* NaAgLiSb (P6<sub>3</sub>mc, No. 186): PET-OMat-S (machine-learned potential) unit cell volume 179.7 Å³, number of formula units Z 2, volume per atom 22.46 Å³
* Zn<sub>2</sub>SSe (P-4m2, No. 115): PET-OMAD-S (machine-learned potential) unit cell volume 82.96 Å³, number of formula units Z 1
* gallium(III) selenite (Ga<sub>2</sub>(SeO<sub>3</sub>)<sub>3</sub>) (P6<sub>3</sub>/m, No. 176): r2SCAN unit cell volume 494.8 Å³, number of atoms in the cell 28
* HfZr (P-6m2, No. 187): r2SCAN unit cell volume 45.87 Å³, number of atoms in the cell 2
* Ti<sub>2</sub>VIn (P4/mmm, No. 123): r2SCAN unit cell volume 69.52 Å³, number of formula units Z 1
* CsRbCd<sub>2</sub>Sb<sub>2</sub> (P4mm, No. 99): r²SCAN+SOC unit cell volume (6 atoms) 216.4 Å³, volume per atom 36.06 Å³
* Ga<sub>3</sub>AlAs<sub>3</sub>Sb (Cm, No. 8): GFN1-xTB (tight binding) unit cell volume (16 atoms) 393.1 Å³
* WVSSe<sub>3</sub> (P3m1, No. 156): rev-vdW-DF2 unit cell volume (Z = 1) 116.2 Å³
* SnSi15 (F-43m): r2SCAN unit cell volume (64 atoms) 1341 Å³
* Na<sub>7</sub>V<sub>2</sub>F<sub>11</sub> (C2/m, No. 12): r²SCAN+U unit cell volume (40 atoms) 532.4 Å³, volume per atom 13.31 Å³
* Ba2NiOsO6 (P63mc): r2SCAN unit cell volume (Z = 2) 271.2 Å³, volume per atom 13.56 Å³
* Ca<sub>2</sub>CoNiIn<sub>4</sub> (Amm2, No. 38): MACE-MPA-0 (machine-learned potential) unit cell volume 351.4 Å³, number of formula units Z 2, volume per atom 21.96 Å³